Simulation summary

r2SCAN run on La3CuZn3 (Imm2) finished: energy above the convex hull = 31 meV per atom, cohesive energy = 3.16 eV/atom, DOS at E_F = 0.89 per eV per atom, Sommerfeld parameter γ from the bare DOS at E_F = 14.70 mJ/(mol K²), density ρ = 6.54 g/cc
PBEsol+DMFT run on Pt4CoNi (P4/nmm) finished: Sommerfeld coefficient γ = 70.32 mJ/(mol K²)
r2SCAN run on Zr3PdPt2Zn3 (P-62m) finished: energy above the convex hull = 0.0 meV per atom, cohesive energy = 4.93 eV/atom, DOS at E_F = 0.57 per eV per atom, Sommerfeld parameter γ from the bare DOS at E_F = 12.15 mJ/(mol K²), density ρ = 10.29 g/cc, formation energy E_f calculated with spin–orbit coupling (SOC) = -0.825 eV/atom
r2SCAN run on Ca2Ni3RuGe4 (P-4m2) finished: energy above the convex hull = 14 meV per atom, cohesive energy = 4.54 eV/atom, DOS at E_F = 0.40 per eV per atom, Sommerfeld parameter γ from the bare DOS at E_F = 9.4 mJ/(mol K²), density ρ = 6.55 g/cc
r²SCAN+rVV10 run on non-crystalline Ge–Te–Se (24 at.% Ge, 44 at.% Te and 32 at.% Se) (remark: a learned potential made the glass) finished: vibrational contribution to the entropy at 300 K = 5.39 k_B per atom, energy of zero-point motion = 23.3 meV per atom
PBEsol+DMFT run on PdAsS (P213) finished: Sommerfeld coefficient γ = 3.492 mJ/(mol K²)
PBEsol+DMFT run on Ba2CrO4 (I4/mmm) finished: Sommerfeld coefficient γ = 87.99 mJ/(mol K²)
r²SCAN+rVV10 run on non-crystalline Ge–As–Te (18 at.% Ge, 30 at.% As and 52 at.% Te) (remark: a learned potential made the glass) finished: vibrational contribution to the entropy at 300 K = 5.41 k_B per atom, energy of zero-point motion = 22.3 meV per atom